1. NaEuTl2 (space group No. 225): r2SCAN calculated band gap in the presence of spin-orbit coupling 0.00 eV
2. Ga3AlP4 (space group No. 121), point defect v(P), at the chemical potential limit most favorable to the defect: r2SCAN with HSE06 band edges (remark: further charges may be stable) energy of defect formation with the Fermi level at the gap centre 2.81 eV
3. ScTa4S8 (space group No. 194): r2SCAN electronic density of states at the Fermi level N(E_F) 0.34 per eV per atom
4. RbBiCuBr6 (space group P1): r2SCAN+rVV10 size of the spin moment per copper atom with spin-orbit interaction included 0.51 μB